- SiO2 (β-quartz, P6222, 9 atoms per cell): unit cell volume (measured) 119.1 Å³, or 13.23 Å³ per atom